| formula | space group | method | result |
|---|---|---|---|
| tungsten monosulfide (WS) | I4_1md, no. 109 | PET-MAD-S 1.6 (machine-learned potential) | unit-cell volume (Z = 4) 113.8 Å³ |
| B2 AgGd | - | LDA | cell volume (Z = 1) 45.33 Å³; volume per atom 22.66 Å³ |
| AgSeF6 | Fm-3m | r2SCAN | unit cell volume (32 atoms) 569.9 Å³ |
| LaCuGa6 | P4/mmm | r2SCAN | volume of the unit cell (8 atoms) 148.8 Å³ |
| Ga4InN5 | I-4m2, no. 119 | r2SCAN | unit cell volume 242.8 Å³; number of atoms in the cell 20 |
| K2ZrS3 | Cmc21 | PBE | cell volume V (24 atoms) 714.5 Å³; volume per atom 29.77 Å³ |
| AlPd2 | Pnma, no. 62 | BLYP | cell volume 186.7 Å³; number of formula units Z 4 |
| scheelite-type samarium arsenate | - | PET-OMat-S (machine-learned potential) | unit cell volume 304.3 Å³; number of formula units Z 4 |
| CsCl-type IrSc | - | rev-vdW-DF2 | conventional cell volume (Z = 1) 33.00 Å³ |
| B2Co3Mn3 | Amm2, no. 38 | r2SCAN | unit-cell volume 162.4 Å³; number of formula units Z 2 |
| Co2CuNi | I4/mmm, no. 139 | MACE-MPA-0 (machine-learned potential) | volume of the unit cell 89.45 Å³; number of formula units Z 2 |
| As2Cl3F5Rb2 | P1, no. 1 | PET-MAD-S 1.6 (machine-learned potential) | conventional cell volume 308.4 Å³; number of atoms in the cell 12; volume per atom 25.70 Å³ |
| Al4V | I4/m, no. 87 | HSE12s | volume of the conventional unit cell 148.7 Å³; number of atoms in the cell 10 |
| ISe2Tl5 | I4/mcm, no. 140 | r2SCAN+rVV10 | unit cell volume 1017 Å³; number of formula units Z 4 |
| ScAlN2 | C2/m | PBEsol | unit cell volume 183.6 Å³; number of formula units Z 4; volume per atom 11.47 Å³ |
| BaSn2S3 | I4/mmm | r2SCAN | unit cell volume 334.4 Å³; number of formula units Z 2; volume per atom 27.86 Å³ |